With r2SCAN meta-GGA, we obtain for defect chalcopyrite HgAl2Se4 a D_calc of 5.19 g/cm3, a formation energy ΔE_cp relative to the most competing phases of -36 meV/atom and an atomisation energy per atom of 3.37 eV/atom. In experiments on HgAl2Se4 (spinel, Fd-3m), the density is 6.06 g/cm³ (metastable high-pressure phase, X-ray density). Calculations on K2Cr3F9 [P1] with r2SCAN+U yield a D_calc of 3.37 g/cm3 and a formation energy ΔE_cp relative to the most competing phases of 27 meV/atom. With r2SCAN meta-GGA, we obtain for KTaW2O9 [C2] a D_calc of 6.52 g/cm3, a formation energy ΔE_cp relative to the most competing phases of -1 meV/atom and an atomisation energy per atom of 6.44 eV/atom. Calculations on ZnIn2SnN4 [I-42m] with r2SCAN meta-GGA yield a D_calc of 6.71 g/cm3 and an atomisation energy per atom of 3.66 eV/atom. With r2SCAN meta-GGA, we obtain for ScGaO3 [R3c] a D_calc of 5.10 g/cm3, a formation energy ΔE_cp relative to the most competing phases of 57 meV/atom and an atomisation energy per atom of 5.99 eV/atom. With GGA-PBE, we obtain for cubic Mn3Sb a D_calc of 8.14 g/cm3, a formation energy ΔE_cp relative to the most competing phases of 122 meV/atom, an atomisation energy per atom of 3.49 eV/atom and a N(E_F) of 0.89 per eV per atom. With r2SCAN+rVV10, we obtain for Li3TlN [P3m1] a D_calc of 5.57 g/cm3, a formation energy ΔE_cp relative to the most competing phases of 59 meV/atom, an atomisation energy per atom of 2.71 eV/atom and a N(E_F) of 0.14 per eV per atom. With r2SCAN+rVV10, we obtain for chalcopyrite CdSnAs2 [I-42d] a D_calc of 5.66 g/cm3, a formation energy ΔE_cp relative to the most competing phases of -53 meV/atom and an atomisation energy per atom of 2.91 eV/atom. When it is measured, the density is 5.71 g/cm³ (chalcopyrite, 298 K). With r2SCAN+rVV10, we obtain for CsRbSc2O4 [P2/m] a D_calc of 5.07 g/cm3 and an atomisation energy per atom of 5.62 eV/atom. With r2SCAN meta-GGA, we obtain for BaFe4Ge4 [P4/mmm] a D_calc of 5.65 g/cm3, a formation energy ΔE_cp relative to the most competing phases of 325 meV/atom, an atomisation energy per atom of 3.95 eV/atom and a N(E_F) of 0.26 per eV per atom. With r2SCAN+U+rVV10, we obtain for TiOBr [Pmmn] a D_calc of 4.22 g/cm3 and a formation energy ΔE_cp relative to the most competing phases of -42 meV/atom. As measured, TiOBr (Pmmn) has a density of 4.24 g/cm³ (orthorhombic, X-ray diffraction). With r2SCAN+rVV10, we obtain for CsRbSe [R-3m] a D_calc of 3.63 g/cm3 and an atomisation energy per atom of 2.71 eV/atom.